We ran DFT (r2SCAN) on C5Cl3MnO5Sn in P21/c (+1% biaxial strain in the (001) plane) and found that its conduction-band effective mass is 1.93 m_0.

We ran DFT (LDA) on ScInGaN3 in P3m1 and found that its conduction-band effective mass is 0.35 m_0.

We ran DFT (r2SCAN) on DyWO4Cl in C2/m and found that its conduction-band effective mass is 1.40 m_0.

We ran r²SCAN+D3(BJ)-ATM on Sc2GaAl3P6 in P31m and found that its conduction-band effective mass is 1.36 m_0.

We ran vdW-DF-C09 on alpha-quartz SiO2 in P3221 (+3% shear strain between [0001] and [11-20]) and found that its conduction-band effective mass is 1.38 m_0. In experiments on SiO2 (amorphous), the electron mass is 0.5 m_e (film, tunnelling effective mass, thermally grown thin oxide, Fowler-Nordheim tunnelling).

We ran WC on HgAlInS2Te2 in C2 (remark: doubtful) and found that its conduction-band effective mass is 0.14 m_0.

We ran DFT (r2SCAN) on Sr2ZnRhO5 in Cmc21 and found that its conduction-band effective mass is 3.60 m_0.

We ran DFT (r2SCAN) on Na4SiS4 in P-421c and found that its conduction-band effective mass is 0.33 m_0.

We ran r²SCAN+rVV10 on LaAgSe2 in Cc and found that its conduction-band effective mass is 0.42 m_0.

When Cd5ZnS3Se3 in R3 is calculated with TASK, the conduction-band effective mass is 0.19 m_0.

When RaSi4O9 in P-6c2 is calculated with DFT (r2SCAN), the conduction-band effective mass is 0.50 m_0.

When Na3Cr3TiO8 in R-3m is calculated with r²SCAN+U, the conduction-band effective mass is 5.30 m_0.

We ran r²SCAN+rVV10 on C5H11Cl2O3V in P-1 and found that its conduction-band effective mass is 11.00 m_0.

We ran r²SCAN+rVV10 on ordered ZnTe0.25Se0.75 in R3m and found that its conduction-band effective mass is 0.13 m_0.

When RbTbS2 in R-3m is calculated with r²SCAN+rVV10, the conduction-band effective mass is 0.53 m_0.

We ran r²SCAN+U+rVV10 on Rb2CaVCl6 in Fm-3m and found that its conduction-band effective mass is 2.20 m_0.

When BaAg2Nb2O7 in Imm2 is calculated with DFT (r2SCAN), the conduction-band effective mass is 0.77 m_0.

We ran DFT (r2SCAN) on SmRhO3 in Pnma and found that its conduction-band effective mass is 2.60 m_0.

When Cm3NbO7 in Cmcm is calculated with DFT (r2SCAN), the conduction-band effective mass is 1.80 m_0.

We ran DFT (r2SCAN) on CdAl2O4 in Pnma and found that its conduction-band effective mass is 0.34 m_0.

We ran r²SCAN+D3(BJ)-ATM on Ba2YO3F in P4/nmm and found that its conduction-band effective mass is 0.69 m_0.

We ran r²SCAN+rVV10 on HgIn2ZrBr6 in R3 and found that its conduction-band effective mass is 5.20 m_0.

We ran r²SCAN+rVV10 on Fe(SCN)2 in C2/m and found that its conduction-band effective mass is 3.70 m_0.

When Ba2CaPo3 in P-3m1 is calculated with r²SCAN+rVV10, the conduction-band effective mass is 0.37 m_0.